DFT results

HISS gives the (100) surface of BaCrS2 (P4/nmm, tetragonal) (6.8 Å slab) an E_vac − E_VBM of 3.9 eV.